DFT results

negatively charged NV center in cubic SiC strained by (+1.2%, +1.2%, 0%) with ¹³C and ²⁹Si abundances of 3% and 0.58%
functional: VASP (HSE06) and PyCCE
a_iso(¹³C) at C1: 50.4 MHz
number of nuclear memories per center: 0.456
T2*: 2.42 µs